{"formula": "GeSi₃O₈", "sg": "P3₂21", "case": "substitutional fluorine on the oxygen site, site 6c at 0.06 0.85 0.56", "xc": "r2SCAN with HSE06 band edges", "remark": "further charges may be stable", "spectral width of the emission at T = 300 K (h⁺ capture, initial q = -1) [eV]": 0.93}
{"formula": "sillenite Bi₁₂GeO₂₀", "case": "bismuth self-interstitial", "xc": "r2SCAN with HSE06 band edges", "remark": "further charges may be stable", "spectral width of the emission at T = 300 K (h⁺ capture, initial q = +2) [eV]": 0.44}
{"formula": "Ba2ZnGe2O7", "sg": "P-421m", "case": "Li on Zn's site", "xc": "r2SCAN with HSE06 band edges", "full width at half maximum of the emission band at 300 K for electron capture at charge 0 [eV]": 0.73}
{"formula": "Sr₂GaNbO₆", "sg": "I4/m", "case": "oxygen-site vacancy, site 4e at 0 0 0.25", "xc": "r2SCAN with HSE06 band edges", "remark": "further charges may be stable", "spectral width of the emission at T = 300 K (h⁺ capture, initial q = 0) [eV]": 0.75}
{"formula": "BiScTe₃", "sg": "R3m", "case": "tellurium self-interstitial", "xc": "r2SCAN+rVV10 with HSE06 band edges", "remark": "further charges may be stable", "full width at half maximum of the emission band at 300 K for electron capture at charge +1 [eV]": 0.25}
{"formula": "Al₇BN₈", "sg": "Cm", "case": "substitutional sodium on the boron site", "xc": "r2SCAN with HSE06 band edges", "remark": "further charges may be stable", "full width at half maximum of the emission band at 300 K for electron capture at charge -1 [eV]": 0.59}
{"formula": "thortveitite (Sc₂Si₂O₇)", "sg": "C2/m", "case": "substitutional zirconium on the scandium site", "xc": "r2SCAN with HSE06 band edges", "remark": "further charges may be stable", "spectral width of the emission at T = 300 K (h⁺ capture, initial q = 0) [eV]": 0.67}
{"formula": "Li2Ti6O13", "sg": "C2/m", "case": "N on O's site, site 4i at 0.3 0 0.57", "xc": "r2SCAN with HSE06 band edges", "remark": "further charges may be stable", "full width at half maximum of the emission band at 300 K for electron capture at charge 0 [eV]": 0.71}
{"formula": "MgCdSe₂", "sg": "R3m", "case": "antisite cadmium on the selenium sublattice, site 3a at 0 0 0.88", "xc": "r2SCAN+rVV10 with HSE06 band edges", "spectral width of the emission at T = 300 K (h⁺ capture, initial q = +1) [eV]": 0.44}
{"formula": "BaSiO3", "sg": "R-3m", "case": "Co on Si's site, site 6c at 0 0 0.38", "xc": "r2SCAN with HSE06 band edges", "remark": "Its formation energy is below zero at every Fermi level, so either the crystal takes up this defect in bulk, or a competing phase that would limit it isn't listed", "full width at half maximum of the emission band at 300 K for electron capture at charge 0 [eV]": 0.59}
{"formula": "BaBi₂B₄O₁₀", "sg": "P2₁/c", "case": "substitutional fluorine on the oxygen site, site 4e at 0.44 0.12 0.41", "xc": "r2SCAN with HSE06 band edges", "spectral width of the emission at T = 300 K (h⁺ capture, initial q = 0) [eV]": 0.64}
{"formula": "Tl₃Cu₃Ta₂S₈", "sg": "C2", "case": "tantalum-site vacancy", "xc": "r2SCAN+rVV10 with HSE06 band edges", "remark": "further charges may be stable", "spectral width of the emission at T = 300 K (h⁺ capture, initial q = -3) [eV]": 0.30}
{"formula": "ZnSeO₃", "sg": "Pnma", "case": "oxygen-site vacancy, site 8d at 0.19 0.08 0.37", "xc": "r2SCAN with HSE06 band edges", "remark": "further charges may be stable", "spectral width of the emission at T = 300 K (h⁺ capture, initial q = -2) [eV]": 0.64}
{"formula": "InAsSe₃", "sg": "Cmc2₁", "case": "substitutional iron on the arsenic site", "xc": "r2SCAN+rVV10 with HSE06 band edges", "full width at half maximum of the emission band at 300 K for electron capture at charge 0 [eV]": 0.25}
{"formula": "Ca₂B₆O₁₁", "sg": "P2₁/c", "case": "substitutional nitrogen on the oxygen site, site 4e at 0.11 0.64 0.03", "xc": "r2SCAN with HSE06 band edges", "full width at half maximum of the emission band at 300 K for electron capture at charge 0 [eV]": 0.92}
{"formula": "4H-SiC", "sg": "P6₃mc", "case": "tantalum at an interstitial site", "xc": "r2SCAN with HSE06 band edges", "spectral width of the emission at T = 300 K (h⁺ capture, initial q = +1) [eV]": 0.42}
{"formula": "rhombohedral LiNbO₃", "sg": "R3c", "case": "hydrogen at an interstitial site", "xc": "DD-RSH-CAM", "spectral width of the emission at T = 300 K (h⁺ capture, initial q = 0) [eV]": 0.74}
{"formula": "rutile TiO₂", "sg": "P4₂/mnm", "case": "substitutional hydrogen on the oxygen site", "xc": "r2SCAN with HSE06 band edges", "remark": "further charges may be stable", "spectral width of the emission at T = 300 K (h⁺ capture, initial q = 0) [eV]": 0.55}
{"formula": "CdZnSe₂", "sg": "I4̄2d", "case": "selenium self-interstitial", "xc": "r2SCAN+rVV10 with HSE06 band edges", "full width at half maximum of the emission band at 300 K for electron capture at charge +1 [eV]": 0.27}
{"formula": "Bi₄(P₂Se₆)₃", "sg": "P1̄", "case": "substitutional nitrogen on the selenium site, site 2i at 0.3 0.19 0.24", "xc": "r2SCAN+rVV10 with HSE06 band edges", "remark": "further charges may be stable", "full width at half maximum of the emission band at 300 K for electron capture at charge 0 [eV]": 0.43}
{"formula": "Ca4Al6O13", "sg": "I-43m", "case": "N on O's site, site 24g at 0.14 0.14 0.41", "xc": "r2SCAN with HSE06 band edges", "spectral width of the emission at T = 300 K (h⁺ capture, initial q = -1) [eV]": 0.75}
{"formula": "antifluorite Na₂S", "case": "substitutional phosphorus on the sulfur site", "xc": "r2SCAN with HSE06 band edges", "spectral width of the emission at T = 300 K (h⁺ capture, initial q = -1) [eV]": 0.42}
{"formula": "scheelite SrWO₄", "case": "substitutional neodymium on the strontium site", "xc": "r2SCAN with HSE06 band edges", "remark": "further charges may be stable", "spectral width of the emission at T = 300 K (h⁺ capture, initial q = 0) [eV]": 0.70}
{"formula": "2H-MoS₂", "case": "boron at an interstitial site", "xc": "r2SCAN+rVV10 with HSE06 band edges", "remark": "further charges may be stable", "spectral width of the emission at T = 300 K (h⁺ capture, initial q = 0) [eV]": 0.20}
{"formula": "K₂Na₄Be₂O₅", "sg": "P4₂/mnm", "case": "substitutional nitrogen on the oxygen site, site 8j at 0.23 0.23 0.36", "xc": "r2SCAN with HSE06 band edges", "spectral width of the emission at T = 300 K (h⁺ capture, initial q = -1) [eV]": 0.63}
{"formula": "Ca₈AsP₃I₄", "sg": "R3̄m", "case": "substitutional carbon on the phosphorus site", "xc": "r2SCAN+rVV10 with HSE06 band edges", "spectral width of the emission at T = 300 K (h⁺ capture, initial q = -1) [eV]": 0.40}
{"formula": "BaMoO₄", "sg": "P2₁/m", "case": "oxygen-site vacancy, site 2e at 0.8 0.25 0.79", "xc": "r2SCAN with HSE06 band edges", "remark": "further charges may be stable", "spectral width of the emission at T = 300 K (h⁺ capture, initial q = +1) [eV]": 0.67}
{"formula": "Al₁₁O₁₅N", "sg": "P1", "case": "substitutional magnesium on the aluminum site, site 1a at 0.53 0.0 0.48", "xc": "r2SCAN with HSE06 band edges", "full width at half maximum of the emission band at 300 K for electron capture at charge 0 [eV]": 0.83}
{"formula": "Sr₉Cu₂Zn₄O₁₄", "sg": "C2/m", "case": "substitutional lithium on the zinc site, site 4i at 0.39 0 0.8", "xc": "r2SCAN with HSE06 band edges", "remark": "further charges may be stable", "full width at half maximum of the emission band at 300 K for electron capture at charge 0 [eV]": 0.53}
{"formula": "gamma-Y₂Si₂O₇", "case": "yttrium-site vacancy", "xc": "r2SCAN with HSE06 band edges", "full width at half maximum of the emission band at 300 K for electron capture at charge -2 [eV]": 0.82}
{"formula": "trigonal Se", "case": "substitutional oxygen", "xc": "r2SCAN+rVV10 with HSE06 band edges", "spectral width of the emission at T = 300 K (h⁺ capture, initial q = -1) [eV]": 0.37}
{"formula": "Na₂PdO₂", "sg": "Immm", "case": "antisite palladium on the sodium sublattice", "xc": "r2SCAN with HSE06 band edges", "spectral width of the emission at T = 300 K (h⁺ capture, initial q = -1) [eV]": 0.35}